Simulation summary

r2SCAN+U predicts that orthorhombic CrSnO(BO3) (Pnma) has a normalized volume derivative of the magnetic moment, (V/M)(dM/dV) of 0.09 and a hydrostatic bulk modulus of 92.9 GPa.

PET-OMat-S (machine-learned potential) gives D1a Ni4W a ΔEf of -0.11 eV atom⁻¹.

r²SCAN gives Sr3MgZn3 (Cmcm) a spontaneous magnetization of 0.019 T and a P(EF) of 0.0 %.

r2SCAN+rVV10 gives monoclinic Tm(OH)2Br (P21/m) a valence-band density-of-states effective mass of 2.8 m_0, a valence-band effective DOS at 300 K of 1.2e+20 cm⁻³ and an energy separation between the two highest valence bands of 0.00 eV.

HSE06 gives triclinic GdY2Sc3O6(O2)3 (P1) a computed lowest direct bandgap of 5.55 eV.

r²SCAN predicts that rhombohedral Al4P2AsSb (R3m) (at 2 gigapascals) has a lowest zone-center optical phonon frequency (negative if imaginary) of 53.23 cm-1, an average lattice thermal conductivity at 300 K of 32.67 W/m·K, a lattice thermal conductivity perpendicular to the c axis at 300 K of 41.36 W/m·K and an orientation-averaged phonon thermal conductivity at 300 K for isotopically pure material of 32.94 W/m·K.

r²SCAN gives NbRh2Al3 (P4/mmm) a resistivity–mean free path product along the worst axis of 19.0 ×10⁻¹⁶ Ω m².

LMBJ gives hexagonal ordered Ge0.5Si0.5C (P-6m2) (+1% strain applied along the [11-20] axis) a computed Eg of 2.16 eV.

PBEsol gives orthorhombic hafnium titanium copper silicide Hf2TiCu4Si4 (Immm) a density of states N(E) averaged over approximately EF ± 0.4 eV of 0.432 states/eV per atom and a ΔE_mix vs. Immm Hf3Cu4Si4 and Immm Ti3Cu4Si4 of 10.77 meV per atom.

r²SCAN gives hexagonal La3IrGa3Sn2 intermetallic (P-62m) a Fermi-level DOS projected onto Sn 5p orbitals (per eV per Sn atom) of 0.13.

r2SCAN with HSE06 band edges predicts that Ta at the Ti position in KTP-type RbTiO(PO4) (4a site (0.13, 0.5, 0.57), most favorable growth conditions for the defect) (remark: further charges may be stable; Its formation energy is below zero at every Fermi level, so either the crystal takes up this defect in bulk, or a competing phase that would limit it isn't listed) has a defect formation energy at the valence band maximum (q = +1) of -4.07 eV and a defect formation energy at the valence band maximum (q = 0) of -0.44 eV.

MACE-MPA-0 (machine-learned potential) gives tetragonal Cu2SiTe4 (I-42m) (remark: without LO-TO splitting) a highest optical phonon frequency at Γ of 312 cm-1.

r2SCAN+rVV10 with HSE06 band edges predicts that Ge at the As position in leiteite ZnAs2O4 (at (0.01, 0.73, 0.09), Wyckoff 4e, for the growth condition that minimizes the defect's E_f) has a formation energy ΔEf with the Fermi level at the center of the bandgap of 1.64 eV.

PET-OMAD-S (machine-learned potential) predicts that monoclinic Pb3Zn2S2Te3 (Cm) has a ΔEf of -0.35 eV atom⁻¹.

dielectric-dependent PBE0 predicts that the a-Si0.8Ba0.2O1.8–4H-SiC interface (remark: a learned potential made the glass) has a computed insulator bandgap Eg of 7.852 eV.

r2SCAN+U gives hexagonal Mn3SbO8 (P63mc) a Fermi-level DOS projected onto Mn 3d orbitals (per eV per Mn atom) of 0.42, a Fermi-level DOS projected onto Sb 5s orbitals (per eV per Sb atom) of 0.016, a Fermi-level DOS projected onto Sb 5p orbitals (per eV per Sb atom) of 0.071 and a Fermi-level DOS projected onto O 2p orbitals (per eV per O atom) of 0.15.

r²SCAN gives orthorhombic calcium platinum silicide CaPt2Si (Pnma) an absorption cross section per unit volume of a small sphere in water from 400 to 700 nm of 17 μm²/μm³ and an absorption cross section per unit volume of a small sphere in water from 700 to 1350 nm of 6.4 μm²/μm³.

HSE06 predicts that cubic BAs has a hole density-of-states effective mass (HSE06) of 0.55 m_0, a hole Fermi surface complexity factor (HSE06) of 2.1, a minimum effective mass of holes over all directions at the HSE06 level of 0.33 m_0, a maximum effective mass of holes over all directions with the HSE06 hybrid functional of 0.33 m_0, a minimum same-k energy spacing between the topmost valence band and the next near the valence band maximum in HSE06 of 0.00 eV and an assured hole Fermi surface complexity factor (HSE06) of 2.1.

r2SCAN with HSE06 band edges gives Tb at the Ag position in tetragonal silver zinc gallium oxide AgZn2GaO4 (I-42m) (in equilibrium with the host's decomposition products) (remark: further charges may be stable) a defect formation energy at the valence band maximum (q = +2) of -0.66 eV, a defect formation energy at the valence band maximum (q = +1) of 0.87 eV and a defect formation energy at the valence band maximum (q = 0) of 2.49 eV.

r2SCAN with HSE06 band edges predicts that Yb at the Ca position in orthorhombic Ca2Sn intermetallic (Pnma) (4c (0.16, 0.25, 0.57)) has a number of unpaired electrons in the +1 charge state of 1 and a number of unpaired electrons in the 0 charge state of 0.00.

HSE06+D3 gives AsCl3 (R-3) (at 4 GPa) a computed direct gap Eg,dir of 4.560 eV.

vdW-DF2 gives orthorhombic nickel palladium selenide NiPdSe2 (Pnnm) (remark: doubtful: it includes the strain energy of another functional's geometry) a ΔEf of 0.06 eV atom⁻¹.

HSE06 gives the (11-20) surface of Ni3Ag3Sn2 (R-3m) (10.9 Å film) a work function Φ of 4.52 eV.

r2SCAN + spin-orbit coupling predicts that electrons in beta′-As2Te3 (P21/m) (remark: The undoped crystal's own electrons and holes change the coefficient by 10 μV/K or more up to 10¹⁹ per cm³ at 600 K and up to 10²⁰ at 900 K, and the second set's often at heavier doping and lower temperature too. Those values hang on the gap, and on giving electrons and holes the same relaxation time. r2SCAN usually makes a gap too narrow. In the DFT code and without spin-orbit coupling, HSE06 gives these bands a gap of 0.62 eV) has a highest power factor normalised by the relaxation time at 300 K of 11 ×10¹⁰ W/(m K² s), a highest power factor normalised by the relaxation time at 600 K of 32 ×10¹⁰ W/(m K² s) and a highest power factor normalised by the relaxation time at 900 K of 49 ×10¹⁰ W/(m K² s).

r²SCAN predicts that tetragonal ruthenium gallium phosphide Ru2GaP (P4/mmm) has a plasma frequency of 6.20 eV, an RMS Fermi velocity of 9.80 ×10⁵ m/s, a resistivity–mean free path product (ρλ) of 12.9 ×10⁻¹⁶ Ω m², a minimum plasma frequency of 5.22 eV, a maximum plasma energy ħω_p of 6.63 eV and a figure of merit ρλ along the optimal transport axis of 11.3 ×10⁻¹⁶ Ω m².

Boltzmann equation in r2SCAN+rVV10, with Ag's mass set to 63.5 gives tetragonal AgInSiTe4 (I-4) (temperature: 300, mass of: Ag, mass: 63.5) an off-diagonal share of the phonon thermal conductivity at 300 K from r2SCAN Boltzmann transport with one atomic species assigned a different mass of 2.44 %, a four-phonon contribution to the total scattering rate of heat-carrying phonons at 300 K with one element's mass modified (BTE, r2SCAN) of 15.7 %, a phonon MFP at 50% κL accumulation at 300 K from the r2SCAN BTE with the atomic mass of one element modified of 57.6 nm, an a-axis lattice thermal conductivity κ_lat at 300 K with mass substitution on one element (r2SCAN, phonon BTE) of 1.88 W/m·K, a r2SCAN lattice thermal conductivity κ_lat in the b direction at 300 K from the Boltzmann transport equation with one element's mass altered of 1.88 W/m·K and a lattice thermal conductivity along the c axis at 300 K (BTE, r2SCAN, one element's mass modified) of 2.65 W/m·K.

r²SCAN predicts that hexagonal AlZr4N2S (P-6m2) (remark: metallic, and in good metals electrons carry most of the heat) has a Pugh ratio (K/G) of 1.69, a longitudinal sound velocity of 6.98 km s⁻¹, a transverse sound velocity of 4.01 km s⁻¹, an average speed of sound of 4.46 km s⁻¹, a θ_Debye of 530 K and a minimum lattice thermal conductivity κ_min of 1.3 W/m·K.

r²SCAN gives AgGaSiO5 (P1) a ΔEf of -1.74 eV atom⁻¹.

HSE06 + spin-orbit coupling gives the ZnSe/Zn0.875Cd0.125Se heterojunction on a (001) GaAs substrate a conduction band offset of Zn0.875Cd0.125Se with respect to ZnSe of -0.139 eV, a valence band offset of ZnSe with respect to Zn0.875Cd0.125Se of -0.040 eV, a computed Eg(ZnSe) of 2.318 eV and a computed Eg(Zn0.875Cd0.125Se) of 2.139 eV.

PBEsol+DMFT at 600 K with a fixed double counting, paramagnetic predicts that orthorhombic MgCoZn intermetallic (Imma) (double counting: fixed, bands: pbesol, kelvin: 600) has an energy gap from paramagnetic DMFT of 0.0 eV, a DMFT mass enhancement of 2.13, a Sommerfeld parameter γ per f.u. in dynamical mean-field theory (DMFT) of 29.9 mJ/(mol K²), a max. long-lived local moment mz (DMFT, PM phase) of 0.61 μB and a max. local √⟨m_z²⟩ (DMFT) of 1.43 μB.

r²SCAN gives monoclinic Cs4Cu4Te3Se (Cm) a computed Eg of 1.77 eV.

r2SCAN+rVV10 predicts that orthorhombic Tl2SbF5 (Cmcm) has a convex hull distance ΔE_hull of 0.0 meV per atom, an atomization energy per atom of 3.76 eV atom⁻¹, a density ρ of 7.26 g/cc and a formation energy per atom including spin-orbit coupling of -2.210 eV atom⁻¹.